Simulation summary

According to r2SCAN meta-GGA, Ba and Mg on each other's sites in BaMg2 (P63/mmc) (charge: 0) has a formation energy of a pair of neighbouring anti-site defects of 1.22 eV.
According to r2SCAN meta-GGA, As and Bi on each other's sites in Ga8BiAs7 (F-43m) (charge: 0) has a formation energy of a pair of neighbouring anti-site defects of -0.44 eV.
According to r2SCAN+U, Ni and O on each other's sites in Ni3(O2)4 (R-3) (charge: 0) (remark: ends as another defect, in which an exchanged atom lies far from the site that it was given) has a formation energy of a pair of neighbouring anti-site defects of 1.98 eV.
At the r2SCAN meta-GGA level, Si and V on each other's sites in V5Si3 (I4/mcm) (charge: 0) shows a formation energy of a pair of neighbouring anti-site defects of 2.71 eV.
At the r2SCAN meta-GGA level, Ga and Lu on each other's sites in Lu3Ga5O12 (Ia-3d) (charge: 0) shows a formation energy of a pair of neighbouring anti-site defects of 2.57 eV.
At the r2SCAN meta-GGA level, Al and In on each other's sites in InAlN2 (Pna21) (charge: 0) shows a formation energy of a pair of neighbouring anti-site defects of 0.68 eV.
According to r2SCAN meta-GGA, Pd and Ta on each other's sites in TaPd (P4/nmm) (charge: 0) has a formation energy of a pair of neighbouring anti-site defects of 1.89 eV.
According to r2SCAN meta-GGA, O and Se on each other's sites in Ge(SeO3)2 (P21/c) (charge: 0) (remark: ends as another defect, in which an exchanged atom lies far from the site that it was given) has a formation energy of a pair of neighbouring anti-site defects of 4.53 eV.